Simulation summary

We ran TM on Sn8Ge7Si (P3m1) and found that its computed band gap is 0.00 eV.

When C$_{10}$H$_{5}$ClF$_{2}$As$_{2}$OS (P-1, triclinic) is calculated with PBE0-1/3, the computed band gap is 4.02 eV.

We ran HSE06 on CdSiN$_{2}$ (I-4m2, tetragonal) (remark: doubtful) and found that its computed band gap is 0.76 eV.

Measurements on GaF3 (R-3c) find a band gap of 9.8 eV. When rhombohedral gallium fluoride is calculated with HSE06@PBE, the computed band gap is 7.32 eV.

We ran HSE06 on AgBiCoF$_{6}$ (P-31c, trigonal) and found that its computed band gap is 4.07 eV.

When C$_{11}$H$_{11}$Cl$_{4}$N$_{3}$OPd (P-1, triclinic) is calculated with r2SCAN+rVV10, the computed band gap is 1.71 eV.

We ran HSE06 on Li$_{5}$AmO$_{5}$ (C2/m, monoclinic) and found that its computed band gap is 3.13 eV.

We ran RS-DDH on HgZn7Te8 (P3m1) and found that its computed band gap is 1.31 eV.

We ran r2SCAN on Cu2P3O9 (Cmcm) and found that its computed band gap is 0.00 eV.

We ran HSE06 on BaCaZnF6 (Imma) and found that its computed band gap is 7.14 eV.

When ScHf5C6 (C2/m) is calculated with r2SCAN, the computed band gap is 0.00 eV.

In the lab, Ga2Se3 (Cc) shows a band gap of 1.96 eV (β, 300 K, indirect, electroabsorption). When beta-Ga2Se3 (Cc) is calculated with DD-r2SCANH with spin-orbit coupling, the computed band gap is 2.39 eV.

We ran HSE06 on Ag$_{3}$Bi$_{3}$ZrSe$_{8}$ (R-3m, rhombohedral) and found that its computed band gap is 0.95 eV.

When Sn$_{3}$(PO$_{4}$)$_{2}$ (tin(II) phosphate) (C2/c, monoclinic) is calculated with HSE06, the computed band gap is 3.39 eV.

When ScAl3N4 (R3m) (+0.75% biaxial strain in the (0001) plane) is calculated with HSEsol, the computed band gap is 4.10 eV.

When a (110)-oriented surface of SrWO$_{4}$ (strontium tungstate) (Cmc2$_{1}$, orthorhombic) (3.7 Å film) is calculated with BEEF-vdW, the computed band gap is 4.62 eV.

When Cr(BF$_{4}$)F (C2/c, monoclinic) is calculated with HSE06, the computed band gap is 4.15 eV.

Experiment gives SnO2 (P42/mnm) a band gap of 3.5 eV (approximate). When cassiterite (tin dioxide) is calculated with DD-r2SCANH, the computed band gap is 3.71 eV.

We ran r2SCAN+rVV10 on Nb$_{2}$NiSe$_{5}$ (Cmcm, orthorhombic) and found that its computed band gap is 0.00 eV.

We ran rMGGAC on ordered Fe₃Al₀.₅Ga₀.₅Si₂ (I4/mmm, No. 139) (+3% uniaxial strain parallel to [001]) and found that its computed band gap is 0.00 eV.

We ran HSE06 on LiCu$_{2}$AsSe$_{4}$ (I-42m, tetragonal) and found that its computed band gap is 0.92 eV.

When the (100) surface of Pt6Ni5Al (C2/m) (19.4 Å film) is calculated with HSE12, the computed band gap is 0.00 eV.

When Sc$_{2}$Co$_{3}$Ru (P6$_{3}$/mmc, hexagonal) is calculated with r2SCAN, the computed band gap is 0.00 eV.

When PF$_{3}$ (phosphorus trifluoride) (P2$_{1}$3, cubic) is calculated with HSE06, the computed band gap is 7.41 eV.